Computed values

We ran HSE06 hybrid DFT on ScPdCuGe2 in I-4m2 (-3.6% biaxial strain in the (001) plane, other dimensions held) and found that its frequency of the lowest Γ-point optical mode (negative values denote imaginary frequencies) is 113.0 cm⁻¹. When Ta2TiSiC4 in P3m1 is calculated with r2SCAN meta-GGA, the frequency of the lowest Γ-point optical mode (negative values denote imaginary frequencies) is 64.86 cm⁻¹. When ScCoFeGe2 in I-4m2 (ε_biax = -1.5% in the (001) plane) is calculated with MACE-MPA-0 (machine-learned potential), the frequency of the lowest Γ-point optical mode (negative values denote imaginary frequencies) is 104.4 cm⁻¹. When Ga4SeS3 in Cm is calculated with MACE-MPA-0+D3(BJ) (machine-learned potential), the frequency of the lowest Γ-point optical mode (negative values denote imaginary frequencies) is 64.87 cm⁻¹. We ran PET-OMat-S (machine-learned potential) on MoIr3 in P63/mmc and found that its frequency of the lowest Γ-point optical mode (negative values denote imaginary frequencies) is 82.13 cm⁻¹. We ran HSE06 hybrid DFT on ScPt2Pb in Fm-3m and found that its frequency of the lowest Γ-point optical mode (negative values denote imaginary frequencies) is 40.17 cm⁻¹. We ran HSE12s on La5Ag in P4/mmm and found that its frequency of the lowest Γ-point optical mode (negative values denote imaginary frequencies) is 41.46 cm⁻¹. When SrMgZn2Si2 in P-3m1 is calculated with PET-OMat-S (machine-learned potential), the frequency of the lowest Γ-point optical mode (negative values denote imaginary frequencies) is 67.49 cm⁻¹. We ran r2SCAN+D3(BJ)-ATM on rhombohedral ScCuO2 and found that its frequency of the lowest Γ-point optical mode (negative values denote imaginary frequencies) is 137.7 cm⁻¹, its ε∞ (isotropic average) is 5.530, its static refractive index n(0) averaged over directions is 2.352 and its birefringence (ne − no) is -0.192. We ran r2SCAN meta-GGA on BeHg4S5 in I-4 and found that its frequency of the lowest Γ-point optical mode (negative values denote imaginary frequencies) is 27.92 cm⁻¹. When LaInF6 in Fm-3m (+2% biaxial (001) strain at constant perpendicular cell length) is calculated with PET-MAD-S 1.6 (machine-learned potential), the frequency of the lowest Γ-point optical mode (negative values denote imaginary frequencies) is 40.91 cm⁻¹. When Al4NP2Bi in Pmm2 (using the Ga4NP2Bi cell parameters) is calculated with DFT (PBEsol), the frequency of the lowest Γ-point optical mode (negative values denote imaginary frequencies) is 45.13 cm⁻¹. When Hf5TiS6 in P-62m (+2% biaxial strain in the (0001) plane, other dimensions held) is calculated with DFT (PBEsol), the frequency of the lowest Γ-point optical mode (negative values denote imaginary frequencies) is 122.1 cm⁻¹. When SrAlO3 in Pm-3m (sheared by +3% between the [110] and [001] axes) is calculated with CHGNet 0.3.0 (machine-learned potential), the frequency of the lowest Γ-point optical mode (negative values denote imaginary frequencies) is 138.8 cm⁻¹. We ran r2SCAN+D3(BJ) on TiSnPtS6 in P3m1 (sheared by +5.4% between the [1-100] and [11-20] axes) and found that its frequency of the lowest Γ-point optical mode (negative values denote imaginary frequencies) is 22.37 cm⁻¹. When Y2Fe2CSi2 in C2/m (at 1.5 GPa) is calculated with DFT (PBEsol), the frequency of the lowest Γ-point optical mode (negative values denote imaginary frequencies) is 150.8 cm⁻¹. When AgCuMgSnTe4 in I-4 (uniaxially strained by +1% along [001]) is calculated with r2SCAN meta-GGA, the frequency of the lowest Γ-point optical mode (negative values denote imaginary frequencies) is 38.27 cm⁻¹. We ran SevenNet-0 (machine-learned potential) on NbVW in P-3m1 (sheared by +5.4% between the [0001] and [1-100] axes) and found that its frequency of the lowest Γ-point optical mode (negative values denote imaginary frequencies) is 74.99 cm⁻¹. We ran r2SCAN+D3(BJ) on MgAl2Se4 in P-42m and found that its frequency of the lowest Γ-point optical mode (negative values denote imaginary frequencies) is 93.73 cm⁻¹, its average lattice thermal conductivity at 300 K is 12.13 W m⁻¹ K⁻¹, its κL perpendicular to c at 300 K is 14.46 W m⁻¹ K⁻¹, its κL,c(300 K) is 7.464 W m⁻¹ K⁻¹ and its direction-averaged lattice contribution to the thermal conductivity at 300 K with every element isotopically pure is 12.77 W m⁻¹ K⁻¹. When K2SrO2 in P-3m1 is calculated with DFT (PBEsol), the frequency of the lowest Γ-point optical mode (negative values denote imaginary frequencies) is 93.81 cm⁻¹. We ran DFT (PBEsol) on La2Ni3P4 in P-4m2 and found that its frequency of the lowest Γ-point optical mode (negative values denote imaginary frequencies) is 82.67 cm⁻¹, its ρab (phonon-limited, 300 K) is 35.23 μΩ·cm, its phonon resistivity ρph parallel to c at T = 300 K is 53.75 μΩ·cm, its electron-phonon coupling constant λ is 0.354 and its electronic MFP λe (T = 300 K) is 6.101 nm. When BaPdZnIn in R3m is calculated with PET-MAD-S 1.6 (machine-learned potential), the frequency of the lowest Γ-point optical mode (negative values denote imaginary frequencies) is 67.03 cm⁻¹. We ran r2SCAN meta-GGA on β-cristobalite SiO2 in I-42d (+1% uniaxial strain along [100]) and found that its frequency of the lowest Γ-point optical mode (negative values denote imaginary frequencies) is 129.3 cm⁻¹. When Co5Pd4 in I4/mmm is calculated with PET-OMat-S (machine-learned potential), the frequency of the lowest Γ-point optical mode (negative values denote imaginary frequencies) is 98.04 cm⁻¹.